Computed values

tetragonal KNbO3
functional: TPSS
cell volume (5 atoms): 67.20 Å³

TiV2C2 (R-3m)
functional: r2SCAN
cell volume (hexagonal axes, Z = 3): 158.5 Å³
volume per atom: 10.57 Å³

phoenicochroite (CrPb2O5)
functional: r2SCAN
cell volume: 519.7 Å³
number of formula units Z: 4
volume per atom: 16.24 Å³

LiIn2PS2 (I-4m2)
functional: PET-OMat-S (machine-learned potential)
cell volume: 292.5 Å³
number of formula units Z: 2
volume per atom: 24.37 Å³